* Mn3Cr2Ti(PO4)6 [P1, no. 1]: r²SCAN+U field gradient Vzz (Ti) 0.99 ×10²¹ V/m², field gradient's asymmetry (Ti) 0.56, quadrupole coupling size (Ti) 5.93 MHz, highest NQR line (Ti) 1.23 MHz
* YMg11In [C2/m, no. 12]: r²SCAN field gradient Vzz (Y) 2.89 ×10²¹ V/m², field gradient's asymmetry (Y) 0.65, field gradient Vzz (In) -4.88 ×10²¹ V/m², field gradient's asymmetry (In) 0.09, quadrupole coupling size (In) 91.2 MHz, highest NQR line (In) 15.2 MHz
* Sc2ZrIr [Pnma]: r²SCAN field gradient Vzz (Sc) 3.40 ×10²¹ V/m², field gradient's asymmetry (Sc) 0.79, quadrupole coupling size (Sc) 18.1 MHz, highest NQR line (Sc) 3.62 MHz, field gradient Vzz (Zr) -9.12 ×10²¹ V/m², field gradient's asymmetry (Zr) 0.58
* HfVGe [I4/mmm, no. 139]: r²SCAN field gradient Vzz (Hf) -9.95 ×10²¹ V/m², field gradient's asymmetry (Hf) 0.00, quadrupole coupling size (Hf) 811 MHz, highest NQR line (Hf) 174 MHz, field gradient Vzz (V) -1.39 ×10²¹ V/m², field gradient's asymmetry (V) 0.45
* CaGa2Br4 [C2/m, no. 12]: r²SCAN+rVV10 field gradient Vzz (Ca) 1.57 ×10²¹ V/m², field gradient's asymmetry (Ca) 0.55, quadrupole coupling size (Ca) 1.55 MHz, highest NQR line (Ca) 0.322 MHz, field gradient Vzz (Ga) -2.14 ×10²¹ V/m², field gradient's asymmetry (Ga) 0.37
* Ta2Rh5Al [Pbam, no. 55]: r²SCAN field gradient Vzz (Ta) -3.91 ×10²¹ V/m², field gradient's asymmetry (Ta) 0.49, quadrupole coupling size (Ta) 300 MHz, highest NQR line (Ta) 62.6 MHz, field gradient Vzz (Al) 1.52 ×10²¹ V/m², field gradient's asymmetry (Al) 0.25
* Co3NiPt4 [I4/mmm, no. 139]: r²SCAN field gradient Vzz (Ni) 2.62 ×10²¹ V/m², field gradient's asymmetry (Ni) 0.00, quadrupole coupling size (Ni) 10.3 MHz, highest NQR line (Ni) 5.13 MHz
* SrAg2Au4 [I4/mmm, no. 139]: r²SCAN field gradient Vzz (Sr) 0.65 ×10²¹ V/m², field gradient's asymmetry (Sr) 0.00, quadrupole coupling size (Sr) 4.80 MHz, highest NQR line (Sr) 0.800 MHz, field gradient's asymmetry (Ag) 0.00
* GdIrBN [P4/nmm]: r²SCAN field gradient Vzz (Gd) -22.7 ×10²¹ V/m², field gradient's asymmetry (Gd) 0.00, quadrupole coupling size (Gd) 698 MHz, highest NQR line (Gd) 349 MHz, field gradient's asymmetry (B) 0.00
* SrPtPoO6 [P312]: r²SCAN field gradient Vzz (O) -13.5 ×10²¹ V/m², field gradient's asymmetry (O) 0.57, quadrupole coupling size (O) 8.38 MHz, highest NQR line (O) 2.38 MHz
* CsReCl6 [C2/c, no. 15]: r²SCAN+rVV10 field gradient Vzz (Cs) -1.73 ×10²¹ V/m², field gradient's asymmetry (Cs) 0.00, quadrupole coupling size (Cs) 0.143 MHz, highest NQR line (Cs) 0.031 MHz, field gradient Vzz (Re) 11.4 ×10²¹ V/m², field gradient's asymmetry (Re) 0.41
* Sr2MnPdO6 [R-3]: r²SCAN+U field gradient Vzz (Sr) 3.03 ×10²¹ V/m², field gradient's asymmetry (Sr) 0.00, quadrupole coupling size (Sr) 22.3 MHz, highest NQR line (Sr) 3.72 MHz, field gradient Vzz (Mn) -0.168 ×10²¹ V/m², field gradient's asymmetry (Mn) 0.00
* BaPdHfSe3 [Cmcm]: r²SCAN field gradient Vzz (Ba) -5.18 ×10²¹ V/m², field gradient's asymmetry (Ba) 0.74, quadrupole coupling size (Ba) 29.6 MHz, highest NQR line (Ba) 16.1 MHz, field gradient Vzz (Hf) -8.43 ×10²¹ V/m², field gradient's asymmetry (Hf) 0.91
* Cs5Au3F [I4/mcm, no. 140]: r²SCAN field gradient Vzz (F) -0.30 ×10²¹ V/m², field gradient's asymmetry (F) 0.00
* CaBi2O3(TeO3) [R3]: r²SCAN field gradient Vzz (Ca) 0.114 ×10²¹ V/m², field gradient's asymmetry (Ca) 0.00, quadrupole coupling size (Ca) 0.112 MHz, highest NQR line (Ca) 0.024 MHz, field gradient Vzz (Te) -47.9 ×10²¹ V/m², field gradient's asymmetry (Te) 0.00
* Y16Mg3Pd4Al [R3m, no. 160]: r²SCAN field gradient Vzz (Mg) 0.35 ×10²¹ V/m², field gradient's asymmetry (Mg) 0.03, quadrupole coupling size (Mg) 1.71 MHz, highest NQR line (Mg) 0.512 MHz, field gradient Vzz (Al) 0.42 ×10²¹ V/m², field gradient's asymmetry (Al) 0.00